First-principles data

r2SCAN+D3(BJ) run on rhombohedral PtTe (space group R-3m), +1.6% (0001) biaxial strain finished: wavenumber of the lowest-lying optical phonon at the Brillouin zone centre (negative if imaginary) = 85.06 cm^-1
HSE06 run on tetragonal InPt2Hf (space group P4/mmm) finished: wavenumber of the lowest-lying optical phonon at the Brillouin zone centre (negative if imaginary) = 59.02 cm^-1